Computed values

* Li3Mg2PuO6 (C2/m, no. 12): r2SCAN+U ΔE_hull 51 meV per atom, theoretical density 5.57 g/cm3
* GdCoGe3 (I4mm, no. 107): optB86b-vdW+U+SOC theoretical energy gap 0.00 eV